Computed values

| compound | symmetry | method | result |
|---|---|---|---|
| Pd3Ru3V2 | Pmmm | r2SCAN | n(V 3d) per atom summed over filled states 3.8; normalized first moment of the occupied V 3d projected density of states about EF -2.25 eV; n(Ru 4d) per atom summed over filled states 7.3; normalized first moment of the occupied Ru 4d projected density of states about EF -2.72 eV; n(Pd 4d) per atom summed over filled states 9.1; normalized first moment of the occupied Pd 4d projected density of states about EF -3.96 eV |
| Cu3Te2 | P21/m | r2SCAN | n(Cu 3d) per atom summed over filled states 9.8; normalized first moment of the occupied Cu 3d projected density of states about EF -2.99 eV; n(Te 5s) per atom summed over filled states 1.9; normalized first moment of the occupied Te 5s projected density of states about EF -11.80 eV; n(Te 5p) per atom summed over filled states 4.6; normalized first moment of the occupied Te 5p projected density of states about EF -3.57 eV |